formula; space group; theory; energy above hull [meV/atom]; cohesive energy [eV/atom]; density [g/cm³]; formation energy with spin-orbit coupling [eV/atom]
Bi2MgF12; P-1; r²SCAN+rVV10; 0.0; 3.56; 5.61; -2.326
Ag3TaF8; C2/c; r2SCAN; 0.0; 4.35; 6.64; -2.378